Task: estimate the r2SCAN+D4 result for GaTiTeSeSCl in P-3m1.
Answer: cell volume (Z = 2) 302.0 Å³

Task: estimate the r2SCAN+rVV10 result for Sc4As3Te in Cmmm.
Answer: volume of the unit cell 343.0 Å³ and number of atoms in the cell 16

Task: estimate the rigid-ion Morse (force field) result for Al2TiO5 in Pnnm.
Answer: cell volume V 377.0 Å³ and number of formula units Z 4

Q: What does MACE-MPA-0 (machine-learned potential) give for W3TaSi2C6 in P3m1?
A: The volume of the unit cell (Z = 1) is 144.8 Å³.

Task: estimate the r2SCAN result for MgZn2O3 in I4/mmm.
Answer: unit cell volume (12 atoms) 115.3 Å³ and volume per atom 9.611 Å³

Task: estimate the rev-vdW-DF2 result for Ge2PBr in Pmn2_1.
Answer: cell volume 187.5 Å³ and number of formula units Z 2

Task: estimate the rev-vdW-DF2 result for Ge2SeTe in Pmc21.
Answer: unit cell volume (8 atoms) 207.0 Å³

Q: What does r2SCAN give for Zr2Fe3Sn in P6_3/mmc?
A: The volume of the unit cell (12 atoms) is 198.0 Å³ and the volume per atom is 16.50 Å³.

Task: estimate the r2SCAN result for ThSiO4 in I41/amd.
Answer: cell volume (24 atoms) 323.5 Å³

Task: estimate the r2SCANh result for Sr2TiO4 in P2_1/c.
Answer: unit cell volume (28 atoms) 431.2 Å³

Q: What does r2SCAN+rVV10 give for PaGeTe in I4/mmm?
A: The volume of the conventional unit cell (Z = 4) is 297.1 Å³ and the volume per atom is 24.76 Å³.

Task: estimate the r2SCAN result for ScMnB4 in Cmmm.
Answer: volume of the conventional unit cell (Z = 4) 211.0 Å³ and volume per atom 8.790 Å³